First-principles data

Within PBEsol, InCuSc2O4 (#187) is found to have a frequency of the lowest Γ-point optical mode (negative values denote imaginary frequencies) of 44.09 1/cm.

Holes in Ca2TiSnSi2O10 (#2) was studied in HSE06 + SOC, where its (PF/τ)_max (300 K) equals 16 ×10¹⁰ W/(m K² s), its (PF/τ)_max (600 K) equals 20 ×10¹⁰ W/(m K² s) and its (PF/τ)_max (900 K) equals 22 ×10¹⁰ W/(m K² s).